Calculated properties

Nb4AsP3 [Pmm2] was studied in MS-PBEl, where its volume equals 16.2 Å³ per atom.
non-crystalline Te53Ge34Se13 was studied in r2SCAN+rVV10 (remark: a learned potential made the glass), where its mean Born charge (Ge) equals 2.23 e, its mean Born charge (Se) equals -1.94 e and its mean Born charge (Te) equals -0.91 e.
Within r2SCAN, VFe2Pd5 [Pbam] is found to have a plasma frequency of 3.79 eV, a rms Fermi velocity of 3.42 ×10⁵ m/s, a resistivity times mean free path of 15.4 ×10⁻¹⁶ Ω m², a lowest plasma frequency of 3.32 eV, a highest plasma frequency of 4.33 eV and a resistivity times mean free path along best axis of 13.2 ×10⁻¹⁶ Ω m².
Within r2SCAN, InGaS3 [P61] (for T = 300 K) is found to have a lattice thermal conductivity of 3.5 W/(m K), an isotopically pure lattice thermal conductivity of 3.6 W/(m K), a lattice thermal conductivity in 100 nm grains of 1.6 W/(m K), a lattice thermal diffusivity of 2.3 mm²/s, an isochoric heat capacity of 1.56 MJ/(m³ K) and a heat capacity weighted anharmonic linewidth percent of frequency of 1.7.
Within r2SCAN, CaNi2Ga5 [Immm] is found to have an elastic constant (C11) of 152 GPa, an elastic constant (C12) of 62.5 GPa, an elastic constant (C13) of 32.3 GPa, an elastic constant (C22) of 160 GPa, an elastic constant (C23) of 70.5 GPa and an elastic constant (C33) of 150 GPa.
Within r2SCAN+rVV10, AsOF [P21/c] is found to have a hole mass (along b) of 1.2 m_e, a hole mass (at 9° from the normal to the ab plane) of 1.9 m_e and a hole mass (at 9° from a) of 6.2 m_e.
Y4BiSb2Se [P2/m] was studied in r2SCAN+rVV10, where its resistivity times mean free path along worst axis equals 29.8 ×10⁻¹⁶ Ω m².
BaLa2MgCo [P4/mmm] was studied in r2SCAN, where its wavelength (dip in reflectance) equals 560 nm and its reflectance (dip in reflectance) equals 53 %.
CuMgPdF6 [P42nm] was studied in r2SCAN shifted to the HSE06 gap, where its refractive index at long wavelengths equals 1.58, its electronic permittivity equals 2.51, its refractive index at 589 nm equals 1.61, its birefringence at long wavelengths equals 0.004, its birefringence at 589 nm equals 0.001 and its Abbe number equals 27.
LiDySe2 [R-3m] was studied in r2SCAN, where its electron mass (in the ab plane) equals 0.41 m_e and its electron mass (along c) equals 0.54 m_e.
Within MEAM (force field), Ti5Ni7 [P-3m1] (remark: without LO-TO splitting) is found to have a highest zone-center phonon frequency of 379 cm⁻¹.
Within PET-OMAD-S (machine-learned potential), Mg6Bi2N [Fm-3m] is found to have a bulk modulus of 51 GPa.
Within BEEF-vdW, AgIn3As2S2 [P-4m2] is found to have a volume of 28.1 Å³ per atom.
EuMg2Sb2 [P-3m1] was studied in r2SCAN+rVV10 shifted to the HSE06 gap, where its calculated onset above band gap equals 0.72 eV, its onset of direct absorption at 10 per μm equals 1.75 eV, its direct absorption at 589 nm equals 9.6 per μm and its efficiency of an ideal solar cell 0.5 μm thick by direct absorption equals 14.0 %.
A (01-18) slab of BiAlSe2 [R-3m] was studied in r2SCAN, where its work function equals 4.87 eV.
Within r2SCAN + SOC, free holes in Li5GaS4 [P21/m] is found to have a Seebeck coefficient at 300 K (doping 1e+18 per cm³) of 525 μV/K, a Seebeck coefficient at 300 K (doping 1e+19 per cm³) of 328 μV/K, a Seebeck coefficient at 300 K (doping 1e+20 per cm³) of 146 μV/K and a Seebeck coefficient at 300 K (doping 1e+21 per cm³) of 47 μV/K.
Within r2SCAN+rVV10, Na3Sc3CrTe8 [R-3m] is found to have a calculated band gap with spin-orbit coupling of 0.00 eV.
Al2SnO(BO3)2 [R32] was studied in r2SCAN, where its electron mass (in the ab plane) equals 1.8 m_e and its electron mass (along c) equals 2.8 m_e.
Cs2Pd3Se4 [Fmmm] was studied in r2SCAN+rVV10, where its electron density of states mass equals 2.6 m_e, its effective density of conduction states at 300 K equals 1.1e+20 per cm³, its distance to the next conduction band equals 0.28 eV, its hole mass equals 1.9 m_e, its hole density of states mass equals 4.0 m_e and its effective density of valence states at 300 K equals 2e+20 per cm³.
Within r2SCAN+rVV10, C24H23NO5S [P1] is found to have an energy above hull of 184 meV/atom, a cohesive energy of 5.04 eV/atom and a density of 1.43 g/cm³.
Within TASK, Zn2SnSiAs4 [I-42m] (at p = 1.5 GPa) is found to have a calculated smallest direct gap of 0.911 eV.
Within HSE06, NaYRuH6 [F-43m] is found to have a lowest optical phonon at the zone centre (negative if imaginary) of 168.8 cm⁻¹.
Cm2SBr4 [C2/c] was studied in r2SCAN+rVV10, where its distance to the next valence band of its spin equals 0.09 eV.
Within r2SCAN shifted to the HSE06 gap, ScGaAl2O6 [C2/c] is found to have a refractive index at 589 nm (perpendicular to the bc plane) of 1.79, a refractive index at 589 nm (along b) of 1.84 and a refractive index at 589 nm (along c) of 1.84.